{"formula": "BiFe2LaO6", "sg": "R32", "xc": "GGA-PBEsol", "remark": "another spin order may be lower", "net moment per formula unit [μB]": 5.79}
{"formula": "NbMn3Li2O8", "sg": "Cc", "xc": "r²SCAN", "net moment [μB/formula unit]": 0.00}
{"formula": "In4Se", "sg": "I4/m", "xc": "r2SCAN+rVV10", "total spin moment [μB/formula unit]": 0.00}
{"formula": "RhNaGeO4", "sg": "P21/m", "xc": "r²SCAN", "total spin moment per formula unit [μB]": 0.00}
{"formula": "HfAsI", "sg": "P3m1", "xc": "r2SCAN+D4", "magnetic moment [μB per formula unit]": 0.00}
{"formula": "Co5GaB2", "sg": "Immm", "xc": "r²SCAN", "remark": "doubtful: it relaxed to a cell whose proportions differ from the given one's by over 8%", "net moment m per formula unit [μ_B]": 6.01}
{"formula": "Zr10Hf5YO29F", "sg": "P1", "xc": "r²SCAN", "net moment [μB/formula unit]": 0.00}
{"formula": "Al5Ga2Zn2V3", "sg": "P4/mmm", "xc": "r²SCAN", "magnetic moment [μB/formula unit]": 0.00}
{"formula": "Ga2VO4", "sg": "Imma", "xc": "GGA-PBEsol", "remark": "other calculations of this phase find no net moment", "total magnetic moment [μB per formula unit]": 2.68}
{"formula": "SnCu2Co", "sg": "P-6m2", "xc": "r²SCAN", "remark": "not the ground state; doubtful: the run may have ended in a false, metastable or unconverged electronic or spin state", "magnetic moment per formula unit [μB]": 2.10}
{"formula": "La3CS2", "sg": "Fddd", "xc": "r²SCAN", "magnetic moment [μB/formula unit]": 0.00}
{"formula": "AlBa2H7", "sg": "C2/c", "xc": "r2SCAN+rVV10", "total magnetic moment [μB/formula unit]": 0.00}